Computed values

crystal; space group; method; result
Ba₄PI₃; No. 65; r²SCAN+rVV10; "cell volume V 648.0 Å³; number of formula units Z 2"
PrSiS3; P21/c; r²SCAN+rVV10; "cell volume V 451.2 Å³; number of atoms in the cell 20; volume per atom 22.56 Å³"